Formula & Space group & Theory & Result \\
\hline
PdGa$_{6}$Ge$_{2}$ & P-62m & r2SCAN & real part of the relative permittivity at 633 nm -28; ε$_{2}$ at 633 nm 36 \\
Ca$_{11}$Si$_{4}$O$_{18}$S & I4/mmm & r2SCAN shifted to the HSE06 gap & E$_{onset}$ (direct absorption, α = 1/μm) 5.14 eV; calculated absorption threshold measured from the band-gap energy 0.11 eV; E$_{onset}$ (direct absorption, α = 10/μm) 6.13 eV; direct-transition absorption coefficient α(589 nm) 0.00 per μm; photovoltaic efficiency limit of a 0.5 μm film from direct optical transitions 0.0 % \\
bilayer Pt$_{2}$TlSe$_{3}$ & - & r2SCAN+rVV10 & interlayer separation energy 0.471 J m-2; interlayer sliding stiffness 36.1 GPa/nm; interlayer gap d$_{gap}$ (nucleus to nucleus) 1.732 Å \\
In$_{2}$CrF$_{6}$ & C2/m & r2SCAN+U+rVV10 & electronic density of states at the Fermi level N(E$_{F}$) 0.046 per eV per atom \\